When Mn₂Pd₉Sn in P4/mmm is calculated with r²SCAN, the D(EF) with spin-orbit interaction is 0.67 per eV per atom.
When CdHg₃Se₃Te in Amm2 is calculated with LDA (remark: doubtful: it includes the strain energy of another functional's geometry), the formation enthalpy is -0.3 eV/atom.
We ran optB86b-vdW on bütschliite K₂Ca(CO₃)₂ and found that its shear modulus of a randomly oriented polycrystal is 22.8 GPa, its isotropic Young's modulus is 59.8 GPa, its isotropic Poisson ratio ν is 0.311, its stiffness matrix element C11 is 128 GPa, its stiffness matrix element C12 is 42.0 GPa and its stiffness matrix element C13 is 32.4 GPa.
We ran r2SCAN with the coupling to phonons on Ti₄N₅ in I4/m (spin-orbit: if heavy) and found that its electronic heat capacity coefficient calculated with r2SCAN, after any correction for spin-orbit interaction is 9.39 mJ/(mol K²).
We ran r²SCAN on HfPt₂Zn₃ in P6/mmm and found that its volume per atom is 16 Å3/atom.
We ran r2SCAN+U on the (110) surface of spinel MnFe2O4 in Fd-3m (ending in half a plane of Fe over O) and found that its magnetization integrated within the sphere around each topmost Fe atom is 3.36 μB.
We ran r²SCAN on Sr₃Ga₂NbO₉ in P-3m1 and found that its closest Ga–O contact distance is 1.96 Å, its closest Nb–O contact distance is 1.97 Å and its closest Sr–O contact distance is 2.73 Å.
When KLiNpBr₅ in C2/c is calculated with r2SCAN+rVV10, the magnitude of ms(Np) with SOC is 3.63 μB and the total spin magnetic moment with spin-orbit coupling is 3.88 μB per formula unit.
We ran r2SCAN+rVV10 with HSE06 band edges on Fm-3m CoSi2(111) on I41/a CaMoO4(112) (remark: this method failed a lab check: a barrier's change between two metals on one substrate) and found that its electron Schottky barrier is 0.54 eV and its hole Schottky barrier is 4.28 eV.
We ran r2SCAN with HSE06 band edges on H in an interstitial position in Bi₂SiO₅ in Cmc2₁ (at the chemical potential limit most favorable to the defect) and found that its E_form at the VBM (q = +1) is -1.41 eV and its E_form at the VBM (q = -1) is 5.19 eV.
We ran r2SCAN+rVV10 on an isolated Si solute atom in stannite Cu₂HgSnTe₄ (remark: it replaces Sn; with a chemical potential of -0.5 eV for the replaced atom) and found that its solution enthalpy referenced to the pure solute element is -0.09 eV.
We ran r2SCAN+rVV10 on Fm-3m ZrN(100) on Pna21 ZnSiN2(010) and found that its shortest interfacial contact distance is 1.84 Å and its dipole potential step across the interface is -2.66 eV.
When Sr₃Al₂O₅Cl₂ in P2₁2₁2₁ is calculated with r²SCAN, the pressure coefficient of the band gap dE_g/dP is 58.1 meV/GPa, the computed volume deformation potential of the band gap aV is -5.02 eV, the computed derivative of the smallest direct gap with respect to ln V is -5.02 eV and the bulk modulus of elasticity is 86.4 GPa.
When NiCrO₄·H₂O in C2/c is calculated with HSE06, the computed minimum direct band gap is 3.37 eV.
We ran r2SCAN+rVV10 on a film of cubic ScPd₃(110) on cubic CdS(110) and found that its shortest interfacial contact distance is 2.46 Å and its dipole potential step across the interface is -0.96 eV.
We ran r²SCAN on TlNi₃O₆ in C2/m and found that its shear modulus G is 53 GPa and its Young's modulus is 139 GPa.
Experimentally, SiO2 (C2/c) has a cohesive energy of 6.3685 eV per atom (coesite, 0 K) and a density of 2270 kg/m³ (α tridymite). We ran r²SCAN on coesite (SiO2) in C2/c and found that its energy above the hull (EAH) is 14 meV per atom, its cohesion energy is 6.46 eV/atom and its theoretical density is 2.90 g cm⁻³.
When Y₂Sc₂AlN₅ in Immm is calculated with PBEsol, the polycrystalline shear modulus in the Voigt-Reuss-Hill approximation is 124.8 GPa, the aggregate Young's modulus Y (VRH) is 307.1 GPa, the Hill-averaged Poisson ratio is 0.230, the polycrystalline P-wave velocity is 8.419 km/s and the polycrystalline transverse sound velocity is 4.987 km/s.
We ran r2SCAN+rVV10 on CsRb₃I₄ in Pm-3m and found that its electron DOS effective mass is 0.35 m_0, its conduction-band effective DOS at room temperature is 5.1e+18 per cm³, its ΔE to next CB is 0.53 eV, its effective hole mass is 2.1 m_0, its hole density-of-states effective mass is 6.1 m_0 and its effective density of states for holes at room temperature is 3.8e+20 per cm³.
When Au₂CdSiTe₄ in I-42m is calculated with PBEsol, the formation enthalpy is -0.1 eV/atom.
When the (110) surface of Sr2PtH6 in Cmce (5.1 Å film) is calculated with optB88-vdW, the E_vac − E_VBM is 4.4 eV.
When the vacancy–N complex (V_O–N_O) in rutile GeO₂ is calculated with PBE0, the pair binding energy (> 0 is attractive) for N_O⁰ + V_O⁺² → (N_O-V_O)⁺² is 0.43 eV, the pair binding energy (> 0 is attractive) for N_O⁻¹ + V_O⁺² → (N_O-V_O)⁺¹ is 1.42 eV and the pair binding energy (> 0 is attractive) for N_O⁻¹ + V_O⁰ → (N_O-V_O)⁻¹ is 0.39 eV.
We ran r2SCAN+SOC on holes in CuInZrSe₃ in Cmcm (remark: The undoped crystal's own electrons and holes change the coefficient by 10 μV/K or more up to 10¹⁹ per cm³ at 600 K and up to 10²⁰ at 900 K, and the second set's often at heavier doping and lower temperature too. Those values hang on the gap, and on giving electrons and holes the same relaxation time. r2SCAN usually makes a gap too narrow. HSE06 gives these bands a gap of 0.78 eV) and found that its maximum S²σ/τ at room temperature is 8.7 ×10¹⁰ W/(m K² s), its maximum S²σ/τ at 600 K is 25 ×10¹⁰ W/(m K² s) and its maximum S²σ/τ at 900 K is 40 ×10¹⁰ W/(m K² s).
When Pb₂VBr₆ in R-3 is calculated with HSE06, the computed minimum direct band gap is 2.71 eV and the computed band gap in the presence of spin-orbit coupling is 2.15 eV.
When FePdCu₂ in P4mm (+2% axial strain in the [100] direction) is calculated with HSE06, the volume per atom is 13 Å3/atom.
When NbWCN in P3m1 is calculated with LDA, the electronic density of states near the Fermi level (within about 0.2 eV) is 0.453 states/eV per atom.
When Mo3WO12 in Cm (+1% biaxial strain in the (001) plane) is calculated with LDA (remark: doubtful), the orientationally averaged effective hole mass (harmonic average) is 1.717 m_0.
When Mo3Po2S4 in Cmcm is calculated with HSE06+D3, the computed minimum direct band gap is 1.64 eV, the computed band gap in the presence of spin-orbit coupling is 0.91 eV, the theoretical density is 7.87 g cm⁻³ and the energy relative to competing phases is 6 meV per atom.
When MgGa₂Se₄ in R-3m (T/K = 600) is calculated with r2SCAN+rVV10, the median mean free path Λ of thermal energy carriers is 19 nm, the median vg (heat carriers) is 2.1 km/s and the τ_median of heat-conducting phonons is 7.8 ps.
We ran PBEsol on Sc₃GeTe₂ in Immm and found that its lowest optical-branch frequency at the BZ center (negative for an imaginary mode) is 66.59 1/cm.
We ran PBEsol on Magnéli phase V₉O₁₇ and found that its electronic density of states near the Fermi level (within about 0.4 eV) is 0.543 states/eV per atom, its spin polarization near the Fermi level is 71.41 % and its highest spin magnetic moment among all atomic sites is 1.063 μB.
When PdTi₆S₁₂ in C2/m is calculated with r²SCAN, the formation enthalpy is -1.4 eV/atom.